First-principles data

According to r2SCAN+U, FrRa2Co2F9 (space group R3m) has a net magnetization of 0.00 μB/atom.
At the PBEsol level, GdLuCo2Si2 (space group Imma, no. 74) shows a net magnetization of 1.23 μB/atom.
At the r2SCAN level, Pt7Ni (space group Fm-3m, no. 225) (remark: doubtful) shows a net magnetization of 0.43 μB/atom.
According to HSE06, Pt2Pd3Ni3 (space group Pmmm, no. 47) has a net magnetization of 0.63 μB/atom.
At the r2SCAN level, Mn2PtCu (space group I-4m2) shows a net magnetization of 0.00 μB/atom.
At the r2SCAN level, Mn2AsP (space group Pmmn) shows a net magnetization of 0.00 μB/atom.
At the r2SCAN level, Dy3Ni6Si2 (space group Im-3m, no. 229) (remark: 4f moments left out) shows a net magnetization of 0.00 μB/atom.
According to r2SCAN, ZnPt3O7 (space group R-3, no. 148) has a net magnetization of 0.00 μB/atom.
At the r2SCAN level, Na3Sc2TiSe6 (space group P-3m1, no. 164) (remark: the magnetic order is undecided) shows a net magnetization of 0.08 μB/atom.
According to r2SCAN, LaNi2Ge2 (space group I4/mmm, no. 139) has a net magnetization of 0.00 μB/atom.
According to r2SCAN, TiCrIr6 (space group P4/mmm, no. 123) has a net magnetization of 0.14 μB/atom.
According to r2SCAN, Cr4TlGa (space group P4/nmm, no. 129) (remark: doubtful) has a net magnetization of 0.03 μB/atom.
According to r2SCAN+rVV10, Zn2OS (space group I-42d, no. 122) has a net magnetization of 0.00 μB/atom.
Experiment gives Y3Ni13B2 (phase not stated) a saturation moment per atom of 0.0139 μB (5 K, in 5 T, weak ferromagnetism). According to r2SCAN, Y3Ni13B2 (space group P6/mmm, no. 191) has a net magnetization of 0.00 μB/atom.
At the r2SCAN+rVV10 level, CaLa2N (space group P-3m1, no. 164) shows a net magnetization of 0.23 μB/atom.
According to r2SCAN, LiRhF6 (space group R-3, no. 148) has a net magnetization of 0.00 μB/atom.
According to r2SCAN, BaO3 (space group Aea2, no. 41) has a net magnetization of 0.00 μB/atom.
At the LDA+U level, KNa2NiO2 (space group I4/mmm, no. 139) shows a net magnetization of 0.17 μB/atom.
According to LDA, Co2Pd2Cu (space group I4mm, no. 107) has a net magnetization of 0.72 μB/atom.
At the r2SCAN level, Sc2ZrIn3 (space group P4/mmm, no. 123) shows a net magnetization of 0.00 μB/atom.
At the HSE06 level, Li2MnCl4 (space group I-42m, no. 121) (+0.8% isotropic strain within the (001) plane) shows a net magnetization of 0.71 μB/atom.
At the r2SCAN level, Mn2BiSb (space group Pnma, no. 62) shows a net magnetization of 1.93 μB/atom.
According to r2SCAN, Pt6Mn5Cu (space group C2/m, no. 12) (remark: not the ground state) has a net magnetization of 1.87 μB/atom.
According to r2SCAN+U, Cu3Ga2VO6 (space group C2/m, no. 12) has a net magnetization of 0.00 μB/atom.